First-principles data

r2SCAN + spin-orbit coupling gives C14H10Cl2N2 [P21/c] a r²SCAN bandgap including SOC of 2.40 eV.